DFT results

PET-MAD-S 1.6 (machine-learned potential) predicts that CV2 [P-3m1, no. 164] has a cell volume V of 32.23 Å³ and a number of atoms in the cell of 3.